| formula | space group | functional | result |
|---|---|---|---|
| CaMg3Se4 | Cm | vdW-DF3-opt1 | unit cell volume (Z = 2) 448.5 Å³ |
| Na₇O₂At₃ | I4/mmm | r2SCAN | unit cell volume (24 atoms) 577.2 Å³ |
| Sc₃Cu₄Si₂ | P-62m | HSE06 | unit cell volume (9 atoms) 141.5 Å³; volume per atom 15.72 Å³ |
| CuBe2BS4 | I-42m | r2SCAN | unit cell volume 227.8 Å³; number of formula units Z 2 |
| Al₃BAs₄ | R3m | PBE0 | unit cell volume (hexagonal axes) 492.6 Å³; number of formula units Z 3 |
| PO₂ | I4₁/amd | r2SCAN | unit cell volume (Z = 4) 118.8 Å³; volume per atom 9.897 Å³ |
| Y₅Hf₃N₈ | R-3m | r2SCAN+rVV10 | unit cell volume (hexagonal axes) 632.6 Å³; number of atoms in the cell 48; volume per atom 13.18 Å³ |
| B2AsN | P-4m2 | r2SCAN | unit cell volume 38.26 Å³; number of atoms in the cell 4; volume per atom 9.566 Å³ |
| Sr₇CaZr₈O₂₄ | Pm-3m | PBE | unit cell volume 580.2 Å³; number of formula units Z 1 |
| Zr₂SnGeO₈ | Cmm2 | rSCAN | unit cell volume 281.9 Å³; number of formula units Z 2 |
| Sb₂AlP₂As | P3m1 | PET-MAD-S 1.6 (machine-learned potential) | unit cell volume 181.7 Å³; number of atoms in the cell 6 |
| NaPb₂VF₈ | P-1 | r2SCAN+U | unit cell volume 178.0 Å³; number of atoms in the cell 12; volume per atom 14.83 Å³ |
| ScRuB | P-62m | PET-MAD-S 1.6 (machine-learned potential) | unit cell volume 116.8 Å³; number of formula units Z 3 |
| AgScSe₂ | P3m1 | HSE06 | unit cell volume (Z = 1) 95.90 Å³ |
| TlAlSe₂ | I4/mcm | r2SCAN | unit cell volume 426.1 Å³; number of atoms in the cell 16 |
| ScTa2Ru | Immm | r2SCAN+SOC | unit cell volume 139.3 Å³; number of atoms in the cell 8; volume per atom 17.41 Å³ |
| Ti2Sn3S6Se4 | P3m1 | vdW-DF2 | unit cell volume (Z = 1) 383.3 Å³ |
| Ho₂SbTe | P-6m2 | r2SCAN+rVV10 | unit cell volume (4 atoms) 117.6 Å³; volume per atom 29.39 Å³ |
| CrVO3F2 | Cmcm | PBE+U | unit cell volume 412.7 Å³; number of atoms in the cell 28 |
| Sr₂ZnCd₃Ge₂Si₂ | C2 | r2SCAN+SOC | unit cell volume (20 atoms) 445.6 Å³ |
| Sn3As4 | P63/m | PBEsol | unit cell volume 443.0 Å³; number of formula units Z 2 |
| Mg₂WO₅ | C2/c | r2SCAN | unit cell volume 351.4 Å³; number of atoms in the cell 32; volume per atom 10.98 Å³ |
| TiTa₂Al₄ | I4/mmm | EAM (force field) | unit cell volume (14 atoms) 254.6 Å³; volume per atom 18.19 Å³ |
| sillenite-type Bi₁₂GeO₂₀ | - | r2SCAN+rVV10 | unit cell volume (Z = 2) 1034 Å³ |